According to MS2, Co6Al19 (C2/m) has a conventional cell volume of 1419 Å³, a number of atoms in the cell of 100 and a volume per atom of 14.19 Å³.
According to DFT (PBE), cubic PbTiO3 (#221) has a conventional cell volume of 62.45 Å³, a number of formula units Z of 1 and a volume per atom of 12.49 Å³.
According to r2SCAN+D4, monoclinic CHN2Se2 (#11) has a conventional cell volume of 390.5 Å³ and a number of formula units Z of 4.
At the DFT (PBE) level, orthorhombic AgCu2Sn (#40) shows a conventional cell volume (16 atoms) of 262.1 Å³.
According to DFT (r2SCAN), CaHgGeSb2 (P-6m2) has a conventional cell volume of 307.5 Å³ and a number of formula units Z of 2.
According to hybrid DFT (HSE06), LaIrBiO6 (P312) has a conventional cell volume (9 atoms) of 130.5 Å³.
At the r2SCAN+rVV10 level, Ta2O4IBr (Amm2) shows a conventional cell volume of 289.0 Å³ and a number of atoms in the cell of 16.
According to DFT (PBE), hexagonal TaOs3 (#194) has a conventional cell volume (Z = 2) of 121.4 Å³.